Calculations on BiCdO2At in P21/m with r2SCAN shifted to the HSE06 gap + SOC yield a RI (long-wavelength limit) of 2.51, an optical dielectric constant of 6.32, a refractive index at 589 nm of 2.86, a long-wavelength Δn of 0.194, a Δn at 589 nm of 0.215 and a direct absorption onset at α = 1 μm⁻¹ of 2.01 eV. With r2SCAN+rVV10 shifted to the HSE06 gap, we obtain for Pa2IBr8 in C2/m a RI (long-wavelength limit) of 2.26, an optical dielectric constant of 5.10, a refractive index at 589 nm of 2.01, a long-wavelength Δn of 0.728, a Δn at 589 nm of 0.357 and a direct absorption onset at α = 1 μm⁻¹ of 0.82 eV. Calculations on Ba3ScBi3 in Cmce with r2SCAN shifted to the HSE06 gap + SOC yield a RI (long-wavelength limit) of 3.10, an optical dielectric constant of 9.64, a refractive index at 589 nm of 3.57, a long-wavelength Δn of 0.157, a Δn at 589 nm of 0.345 and a direct absorption onset at α = 1 μm⁻¹ of 1.11 eV. Calculations on BiNiRhO6 in P4_2nm with r2SCAN+U shifted to the HSE06 gap yield a RI (long-wavelength limit) of 3.40, an optical dielectric constant of 11.6, a refractive index at 589 nm of 3.23, a long-wavelength Δn of 0.183, a Δn at 589 nm of 1.209 and a direct absorption onset at α = 1 μm⁻¹ of 1.18 eV.